Simulation summary

Na₃CeNp₂N₆ [C2/m, No. 12]
functional: r2SCAN
states at Fermi level with spin-orbit coupling: 0.10 per eV per atom

NaSbF₆ [Fm-3m, No. 225]
functional: r2SCAN
mean electron mass: 0.91 electron masses